Simulation summary

Task: estimate the DFT (r2SCAN) result for amorphous Fe60B28Ni12 (remark: a learned potential made the glass).
Answer: vibrational entropy S_vib at 300 K 2.79 k_B per atom and zero-point energy (ZPE) 53.8 meV atom⁻¹

Task: estimate the DFT (r2SCAN) result for Sc4Nb2In3N3 (C2/c).
Answer: energy above the hull (EAH) 47 meV atom⁻¹, atomization energy per atom 5.40 eV atom⁻¹, DOS(E_F) 0.24 per eV per atom, unrenormalised electronic heat capacity coefficient 6.7 mJ/(mol K²) and volumetric mass density 6.33 g/cm3

Task: estimate the PBEsol+DMFT result for Hf4Fe4Au2Rh2AlIn3 (Fmm2).
Answer: coefficient of the T-linear term in the electronic heat capacity 130.24 mJ/(mol K²)

Task: estimate the DFT (r2SCAN) result for NaPdF6 (R-3, No. 148).
Answer: energy above the hull (EAH) 0.0 meV atom⁻¹, atomization energy per atom 3.02 eV atom⁻¹, DOS(E_F) 0.72 per eV per atom, unrenormalised electronic heat capacity coefficient 13.60 mJ/(mol K²) and volumetric mass density 3.72 g/cm3

Q: What does PBEsol+DMFT give for InAuNiSn (P3m1)?
A: The coefficient of the T-linear term in the electronic heat capacity is 5.616 mJ/(mol K²).

Task: estimate the DFT (r2SCAN) result for Mg2AlO2(BO3) (Pbam).
Answer: lattice vibrational entropy at 50 K 0.9 J/(mol K), lattice vibrational entropy at 100 K 11.7 J/(mol K), lattice vibrational entropy at 200 K 54.9 J/(mol K), lattice vibrational entropy at 298 K 102.6 J/(mol K), lattice vibrational entropy at 600 K 222.3 J/(mol K) and lattice vibrational entropy at 1000 K 326.7 J/(mol K)

Q: What does r²SCAN+rVV10 give for amorphous La90Zr10 oxide (remark: a learned potential made the glass)?
A: The vibrational entropy S_vib at 300 K is 3.19 k_B per atom and the zero-point energy (ZPE) is 48.7 meV atom⁻¹.

Q: What does PET-OMAD-S (machine-learned potential) give for GaAl2As2Sb (I-4m2)?
A: The lowest optical-branch frequency at the BZ center (negative for an imaginary mode) is 66.50 1/cm, the α_V/3 (300 K) is 3.986 ppm/°C, the mean Gruneisen parameter ⟨γ⟩ (300 K) is 0.461, the molar heat capacity at constant pressure and 300 K is 136.98 J/(mol K) and the S(298.15 K) is 191.94 J/(mol K).

Task: estimate the DFT (r2SCAN) result for CaLaAg4 (Imm2, No. 44).
Answer: energy above the hull (EAH) 0.0 meV atom⁻¹, atomization energy per atom 3.21 eV atom⁻¹, DOS(E_F) 0.57 per eV per atom, unrenormalised electronic heat capacity coefficient 8.10 mJ/(mol K²) and volumetric mass density 7.11 g/cm3

Task: estimate the r²SCAN, harmonic result for Cu3SeS2 (Imm2, No. 44).
Answer: edge wavenumber ratio ν_high/ν_low for the first gap in the r2SCAN lattice vibration spectrum (1 in the absence of a gap) 1.03, phonon zero-point energy computed with the r2SCAN functional 34.3 meV atom⁻¹ and S_vib(298 K, r2SCAN) 199.2 J/(mol K)

Task: estimate the DFT (r2SCAN) result for glassy TiWB (atomic ratio Ti:W:B = 64:6:30) (remark: a learned potential made the glass).
Answer: vibrational entropy S_vib at 300 K 2.73 k_B per atom and zero-point energy (ZPE) 55.7 meV atom⁻¹

Q: What does DFT (r2SCAN) give for Ni6Ir2Ga (P-1, No. 2)?
A: The energy above the hull (EAH) is 58 meV atom⁻¹, the atomization energy per atom is 5.08 eV atom⁻¹, the DOS(E_F) is 1.03 per eV per atom, the unrenormalised electronic heat capacity coefficient is 21.78 mJ/(mol K²), the volumetric mass density is 12.62 g/cm3 and the formation energy with SOC is -0.082 eV atom⁻¹.

Q: What does r²SCAN+rVV10 give for Zn3Te2Se (Cc, No. 9)?
A: The constant-volume heat capacity at 50 K is 57.6 J/(mol K), the constant-volume heat capacity at 100 K is 106.8 J/(mol K), the constant-volume heat capacity at 200 K is 136.2 J/(mol K), the constant-volume heat capacity at 298 K is 143.4 J/(mol K), the constant-volume heat capacity at 600 K is 148.2 J/(mol K) and the constant-volume heat capacity at 1000 K is 148.8 J/(mol K).

Q: What does a learned potential, harmonic, at constant volume, without any electrons' part, on a structure that the potential relaxed and DFT didn't give for Ca10LaPd10F63 (P3, No. 143)?
A: The harmonic vibrational heat capacity at T = 298 K using a machine-learning force field (MLFF) is 1697 J/(mol K).

Q: What does r²SCAN+rVV10 give for Ta27.5Al1.4O71 glass (remark: a learned potential made the glass)?
A: The vibrational entropy S_vib at 300 K is 2.43 k_B per atom and the zero-point energy (ZPE) is 72.4 meV atom⁻¹.

Task: estimate the PBEsol+DMFT result for Ca2RhAgN (P4/mmm, No. 123).
Answer: coefficient of the T-linear term in the electronic heat capacity 4.850 mJ/(mol K²)

Q: What does DFT (PBEsol) give for Ca2MgNBi (P4/mmm, No. 123)?
A: The lowest optical-branch frequency at the BZ center (negative for an imaginary mode) is 86.75 1/cm, the α_V/3 (300 K) is 13.73 ppm/°C, the CTE perpendicular to c at 300 K is 14.11 ppm/°C, the CTE ∥ c at 300 K is 12.97 ppm/°C, the mean Gruneisen parameter ⟨γ⟩ (300 K) is 1.460 and the molar heat capacity at constant pressure and 300 K is 114.80 J/(mol K).

Q: What does DFT (r2SCAN) give for Pr2SiO4(CN2) (P-1, No. 2)?
A: The lattice vibrational entropy at 50 K is 14 J/(mol K), the lattice vibrational entropy at 100 K is 50 J/(mol K), the lattice vibrational entropy at 200 K is 126 J/(mol K), the lattice vibrational entropy at 298 K is 189 J/(mol K), the lattice vibrational entropy at 600 K is 326 J/(mol K) and the lattice vibrational entropy at 1000 K is 442 J/(mol K).

Task: estimate the DFT (r2SCAN) result for Ta2Pd8Ga (Immm).
Answer: energy above the hull (EAH) 85 meV atom⁻¹, atomization energy per atom 5.13 eV atom⁻¹, DOS(E_F) 0.33 per eV per atom, unrenormalised electronic heat capacity coefficient 8.6 mJ/(mol K²), volumetric mass density 12.45 g/cm3 and formation energy with SOC -0.441 eV atom⁻¹

Task: estimate the DFT (r2SCAN) result for TiNbPt14 (P4/mmm).
Answer: energy above the hull (EAH) 37 meV atom⁻¹, atomization energy per atom 6.12 eV atom⁻¹, DOS(E_F) 0.89 per eV per atom, unrenormalised electronic heat capacity coefficient 33.6 mJ/(mol K²), volumetric mass density 19.45 g/cm3 and formation energy with SOC -0.433 eV atom⁻¹

Q: What does r²SCAN+rVV10 give for amorphous Zn77W14Ga9 oxide (remark: a learned potential made the glass)?
A: The vibrational entropy S_vib at 300 K is 2.77 k_B per atom and the zero-point energy (ZPE) is 62.8 meV atom⁻¹.

Task: estimate the DFT (r2SCAN) result for YHg (Pm-3m).
Answer: energy above the hull (EAH) 0.0 meV atom⁻¹, atomization energy per atom 2.88 eV atom⁻¹, DOS(E_F) 0.67 per eV per atom, unrenormalised electronic heat capacity coefficient 3.18 mJ/(mol K²), volumetric mass density 9.45 g/cm3 and formation energy with SOC -0.660 eV atom⁻¹

Q: What does DFT (r2SCAN) give for InGaAlSb3 (Cm, No. 8)?
A: The lowest optical-branch frequency at the BZ center (negative for an imaginary mode) is 50.02 1/cm, the α_V/3 (300 K) is 5.205 ppm/°C, the mean Gruneisen parameter ⟨γ⟩ (300 K) is 0.639, the molar heat capacity at constant pressure and 300 K is 141.78 J/(mol K) and the S(298.15 K) is 229.38 J/(mol K).

Task: estimate the DFT (r2SCAN) result for Mg2Rh5Si2As (P4/mbm, No. 127).
Answer: energy above the hull (EAH) 82 meV atom⁻¹, atomization energy per atom 4.99 eV atom⁻¹, DOS(E_F) 0.21 per eV per atom, unrenormalised electronic heat capacity coefficient 4.9 mJ/(mol K²) and volumetric mass density 7.85 g/cm3